crystal, symmetry, system, functional, result
Ga5P3Se2S, Pmm2, at 600 K, r2SCAN, cubic anharmonic force as a percentage of the harmonic force at classical thermal displacements 22; 4ph percentage of the scattering rate of heat-carrying modes 21; percentage of κ_lat carried by phonon coherences 2
Bi2NiAlO6, R3, at T = 300 K, r²SCAN+U, cubic anharmonic force as a percentage of the harmonic force at classical thermal displacements 16; 4ph percentage of the scattering rate of heat-carrying modes 6; percentage of κ_lat carried by phonon coherences 8
Ho2CuB4O10, P21/c, at 600 K, r2SCAN, cubic anharmonic force as a percentage of the harmonic force at classical thermal displacements 16; 4ph percentage of the scattering rate of heat-carrying modes 9; percentage of κ_lat carried by phonon coherences 23
Cu2BeSiS4, I-42m, at T = 600 K, r2SCAN, cubic anharmonic force as a percentage of the harmonic force at classical thermal displacements 25; 4ph percentage of the scattering rate of heat-carrying modes 20; percentage of κ_lat carried by phonon coherences 6
MgNiGe2O6, C2/c, at T = 300 K, r²SCAN+U, cubic anharmonic force as a percentage of the harmonic force at classical thermal displacements 15; 4ph percentage of the scattering rate of heat-carrying modes 6; percentage of κ_lat carried by phonon coherences 6
Ba4Hf3TiO12, Amm2, at T = 300 K, r2SCAN, cubic anharmonic force as a percentage of the harmonic force at classical thermal displacements 14; 4ph percentage of the scattering rate of heat-carrying modes 10
ScSeS, P-1, at 300 K, r2SCAN, cubic anharmonic force as a percentage of the harmonic force at classical thermal displacements 18; 4ph percentage of the scattering rate of heat-carrying modes 7; percentage of κ_lat carried by phonon coherences 6
RbFeSe2, C2/c, at 300 K, r²SCAN+rVV10, cubic anharmonic force as a percentage of the harmonic force at classical thermal displacements 23; 4ph percentage of the scattering rate of heat-carrying modes 16; percentage of κ_lat carried by phonon coherences 7
3R-molybdenum sulfide selenide, -, at T = 300 K, r²SCAN+rVV10, cubic anharmonic force as a percentage of the harmonic force at classical thermal displacements 12; 4ph percentage of the scattering rate of heat-carrying modes 2; percentage of κ_lat carried by phonon coherences 0.00
tin hypothiodiphosphate (Sn2P2S6), Pc, at T = 300 K, r²SCAN+rVV10, cubic anharmonic force as a percentage of the harmonic force at classical thermal displacements 16; 4ph percentage of the scattering rate of heat-carrying modes 19; percentage of κ_lat carried by phonon coherences 28
MgMn3Se4, Pmn21, at T = 300 K, r²SCAN+rVV10, cubic anharmonic force as a percentage of the harmonic force at classical thermal displacements 23; 4ph percentage of the scattering rate of heat-carrying modes 28; percentage of κ_lat carried by phonon coherences 3
Cs2Ga2As2O, C2/m, at T = 300 K, r²SCAN+rVV10, cubic anharmonic force as a percentage of the harmonic force at classical thermal displacements 22; 4ph percentage of the scattering rate of heat-carrying modes 11; percentage of κ_lat carried by phonon coherences 4
beryllium aluminum oxide (BeAl2O4), Pnma, at T = 600 K, r2SCAN, cubic anharmonic force as a percentage of the harmonic force at classical thermal displacements 16; 4ph percentage of the scattering rate of heat-carrying modes 6; percentage of κ_lat carried by phonon coherences 11
In2Se2S, C2/m, at 600 K, r²SCAN+rVV10, cubic anharmonic force as a percentage of the harmonic force at classical thermal displacements 29; 4ph percentage of the scattering rate of heat-carrying modes 15; percentage of κ_lat carried by phonon coherences 14
BaSrGaGeN, P21/m, at T = 300 K, r²SCAN+rVV10, cubic anharmonic force as a percentage of the harmonic force at classical thermal displacements 20; 4ph percentage of the scattering rate of heat-carrying modes 6; percentage of κ_lat carried by phonon coherences 4
MnHf(AsO4)2, I-4m2, at T = 600 K, r²SCAN+U, cubic anharmonic force as a percentage of the harmonic force at classical thermal displacements 21; 4ph percentage of the scattering rate of heat-carrying modes 11; percentage of κ_lat carried by phonon coherences 15